Simulation summary

compound & space group & theory & result \\
\hline
CaMgPd2O6 & Amm2 & mBEEF & conventional cell volume 214.3 Å³; number of atoms in the cell 20; volume per atom 10.72 Å³ \\
YAg2BiSe4 & P2/m & r²SCAN & conventional cell volume (Z = 1) 196.2 Å³; volume per atom 24.52 Å³ \\
Ca2MnV3O6 & No. 12 & r²SCAN & conventional cell volume 265.7 Å³; number of formula units Z 2 \\
Pd3Rh & Pm-3m & r²SCAN & conventional cell volume (4 atoms) 58.40 Å³ \\
Ca2NiPdGe2 & No. 115 & r²SCAN & conventional cell volume (6 atoms) 121.3 Å³; volume per atom 20.21 Å³ \\
LiAg3 & I4/mmm & LDA & conventional cell volume 122.7 Å³; number of formula units Z 2; volume per atom 15.33 Å³ \\
LuPd3 & Pm-3m & HSE06 & conventional cell volume (Z = 1) 67.08 Å³; volume per atom 16.77 Å³ \\
Ba2MgAg4Al3 & No. 115 & r²SCAN & conventional cell volume 243.1 Å³; number of atoms in the cell 10 \\
RbC4N3 & P-1 & r²SCAN & conventional cell volume (Z = 2) 308.6 Å³; volume per atom 19.29 Å³ \\
Al5As3Se3 & No. 25 & PBEsol & conventional cell volume (Z = 1) 262.7 Å³ \\
BaCaF2I2 & R3m & PBE+D3 & conventional cell volume (hexagonal axes) 519.7 Å³; number of atoms in the cell 18; volume per atom 28.87 Å³ \\
Mg2Ni4C & No. 227 & r²SCAN & conventional cell volume (Z = 16) 1262 Å³; volume per atom 11.27 Å³ \\